Calculated properties

Calculations on a (001) slab of tetragonal AgCuHgSe4Sn (I-4, #82) (terminated by Ag (out of AgHg) over 2 Se) with r²SCAN+rVV10 yield an E_vac − E_F of 5.65 eV.
Calculations on the (100) surface of Sc2Pd3Au4 (C2/m) (8.6 Å film) with r2SCAN meta-GGA yield an E_vac − E_F of 3.66 eV.
With r2SCAN meta-GGA, we obtain for the (312) surface of Ti2Os4SnSi (P4/mmm) an E_vac − E_F of 4.18 eV.
With r2SCAN meta-GGA, we obtain for a (10-11) slab of hexagonal BaCu2 (P6/mmm, #191) an E_vac − E_F of 2.60 eV.
Calculations on a (001) slab of tetragonal Pt8Te (I4/mmm, #139) (4.0 Å slab) with r²SCAN+SOC yield an E_vac − E_F of 5.37 eV.
With r2SCAN meta-GGA, we obtain for a (110) slab of tetragonal HLiPd (P4/mmm, #123) (21.4 Å slab) an E_vac − E_F of 3.32 eV.
With r2SCAN meta-GGA, we obtain for a (010) slab of orthorhombic CaPtZn2 (Pnma, #62) an E_vac − E_F of 3.72 eV.
Calculations on a (101) slab of tetragonal Ca5Ge3 (I4/mcm, #140) (terminated by a half layer of Ca over Ca and Ge) with r2SCAN meta-GGA yield an E_vac − E_F of 2.98 eV.
Calculations on a (11-20) slab of trigonal Bi2Hg (P-3m1, #164) with r²SCAN+rVV10 yield an E_vac − E_F of 4.12 eV.
With r2SCAN meta-GGA, we obtain for a (001) slab of tetragonal As2Ba2Cr3O2 (I4/mmm, #139) (terminated by As over 2 Cr) an E_vac − E_F of 5.17 eV.
With DFT (PBEsol), we obtain for a (101) slab of tetragonal Cu2PSe4 (I-42m, #121) (4.8 Å slab) an E_vac − E_F of 5.37 eV.
Calculations on a (0001) slab of trigonal Ge2Hf4N3 (P-3m1, #164) with r2SCAN meta-GGA yield an E_vac − E_F of 5.48 eV.